Computed values

## BaSr<sub>5</sub>SSe<sub>3</sub>Te<sub>2</sub> (space group Cm), -0.8% uniaxial strain along [100]
r2SCAN results
lowest zone-centre optic mode frequency (negative when imaginary): 50.89 1/cm

## Al5Ge3 (space group P1)
r2SCAN results
remark: doubtful: it relaxed to a cell whose proportions differ from the given one's by over 8%
lowest zone-centre optic mode frequency (negative when imaginary): 62.78 1/cm

## Cd<sub>2</sub>Zn<sub>2</sub>SSe<sub>3</sub> (space group R3m)
PBEsol results
lowest zone-centre optic mode frequency (negative when imaginary): 28.12 1/cm

## Nb2Ni (space group I4/mcm)
MACE-MPA-0 (machine-learned potential) results
lowest zone-centre optic mode frequency (negative when imaginary): 109.8 1/cm

## RbO<sub>2</sub>Cl (space group Cmcm)
r2SCAN results
lowest zone-centre optic mode frequency (negative when imaginary): 26.10 1/cm
mean electronic dielectric constant ε<sub>∞</sub>: 2.453
directionally averaged long-wavelength refractive index: 1.566

## LaCoGeN (space group P4/nmm)
MACE-MPA-0 (machine-learned potential) results
lowest zone-centre optic mode frequency (negative when imaginary): 80.17 1/cm

## BeZn<sub>3</sub>Se<sub>3</sub>Te (space group Pmm2)
HSE06 results
lowest zone-centre optic mode frequency (negative when imaginary): 52.90 1/cm

## CSi<sub>3</sub> (space group Pmmn)
r2SCAN results
lowest zone-centre optic mode frequency (negative when imaginary): 153.4 1/cm

## Cu<sub>2</sub>ZnI<sub>4</sub> (space group I-42m), +2% uniaxial strain along [100]
r2SCAN results
lowest zone-centre optic mode frequency (negative when imaginary): 49.81 1/cm
mean electronic dielectric constant ε<sub>∞</sub>: 4.983
directionally averaged long-wavelength refractive index: 2.232

## CaNa<sub>2</sub>SiSTe<sub>3</sub> (space group Cm), on the lattice of CaAg2SiSTe3
r2SCAN results
lowest zone-centre optic mode frequency (negative when imaginary): 37.54 1/cm
mean electronic dielectric constant ε<sub>∞</sub>: 5.379
directionally averaged long-wavelength refractive index: 2.319

## Rb<sub>2</sub>ZnO<sub>2</sub> (space group Ibam)
SevenNet-0 (machine-learned potential) results
lowest zone-centre optic mode frequency (negative when imaginary): 48.14 1/cm

## Mg<sub>4</sub>NiRh (space group Cmmm)
PBEsol results
lowest zone-centre optic mode frequency (negative when imaginary): 129.4 1/cm